Calculated properties

Q: What does r²SCAN give for the (001) face of TiPt$_{2}$Cd (space group Pmmn)?
A: The work function is 4.41 eV.

Task: estimate the r²SCAN result for the (10-14) face of Ba$_{2}$CaPt$_{7}$B$_{2}$ (space group R-3m) (outermost layer Ba, subsurface B).
Answer: work function 2.91 eV

Q: What does r²SCAN give for the (011) surface of LaPd5Si2 (space group Immm) (ending in Pd over Si)?
A: The work function is 4.39 eV.

Q: What does r²SCAN give for the (11-20) face of Hf$_{2}$Ni$_{3}$Si (space group P6$_{3}$/mmc) (no spin)?
A: The work function is 4.53 eV.

Q: What does RPBE give for the (112) face of tetragonal Fe$_{2}$B (space group I4/mcm)?
A: The work function is 4.00 eV.
Experiment gives Fe2B (I4/mcm) a work function of 3.3 eV.

Task: estimate the r²SCAN result for the (103) face of FeCo$_{2}$Al$_{3}$ (space group P4/mmm) (outermost layer FeCo$_{2}$Al$_{3}$, subsurface FeCo$_{2}$Al$_{3}$).
Answer: work function 4.65 eV

Task: estimate the r²SCAN result for the (001) surface of ScHf2Fe3 (space group P4/mmm) (ending in Fe over Hf).
Answer: work function 3.87 eV

Q: What does r²SCAN give for the (0001) surface of HfAuGa (space group P-6m2) (ending in Hf over Au)?
A: The work function is 3.30 eV.